At the DFT-r2SCAN level, Rh8In (space group I4/mmm) shows a calculated energy band gap of 0.00 eV. According to PET-OMat-S (machine-learned potential), Mn3Fe2Co2 (space group Fmmm) (+0.8% uniaxial strain along [001]) has an E(ε) − E(0) of 0.455 meV/atom and a uniaxial normal stress (compression negative) of 1.651 GPa. At the r²SCAN+rVV10 level, C2H5O5P (space group P212121) shows a formation energy relative to the convex hull of 110 meV/atom, a cohesive energy of 4.61 eV per atom and a D_calc of 2.04 g/cm3. According to DFT-HSE06, a Li-on-Zn substitution in TiZnLa₂O₆ (space group P2₁/c) has a (+1/-1) defect level above the top of the valence band of 0.48 eV and a (+1/-1) defect level below the bottom of the conduction band of 4.21 eV. At the DFT-r2SCAN level, PdNb₂Ti (space group F4̄3m) shows an absorption cross section per unit volume of a small sphere in water from 400 to 700 nm of 8.9 μm²/μm³ and an absorption cross section per unit volume of a small sphere in water from 700 to 1350 nm of 2.4 μm²/μm³. At the PET-OMat-S (machine-learned potential) level, FeSiAl (space group I4mm) (remark: without LO-TO splitting) shows a highest-frequency Γ mode without LO–TO splitting of 480 cm-1. According to DFT-r2SCAN, LaMg7Al5 (space group Imm2) has a photon-energy span of the hyperbolic band of 0.00 eV, a metric chroma (C*) of 1, a L* of 90, a CIELAB a* of 0.00, a CIE 1976 colour parameter b* of 1 and a smallest principal plasma frequency ħω_p of 4.01 eV. According to DFT-r2SCAN, Pd₄YLa (space group F4̄3m) has an avg. Bader vol. (La) of 21.0 Å3, an avg. Bader vol. (Y) of 16.0 Å3 and an avg. Bader vol. (Pd) of 19.8 Å3.